Simulation summary

| Compound | Symmetry | Theory | Result |
|---|---|---|---|
| rutile-type F<sub>2</sub>Zn | - | DFT-r2SCAN | main component V<sub>zz</sub> of the EFG tensor at Zn 2.06 ×10²¹ V/m²; η<sub>Q</sub>(Zn) 0.07; Zn NQCC (absolute value) 6.08 MHz; Zn NQR frequency ν<sub>NQR</sub> (highest line) 1.82 MHz; main component V<sub>zz</sub> of the EFG tensor at F -8.38 ×10²¹ V/m²; η<sub>Q</sub>(F) 0.40 |
| Rb2Cd2O3 | P21/c | r2SCAN+SOC | VB spin splitting 0.00 meV; spin-splitting coefficient α<sub>VB</sub> 0.00 eV Å; spin-splitting energy ΔE (CB) 0.00 meV; spin-splitting strength α in the conduction band 0.00 eV Å |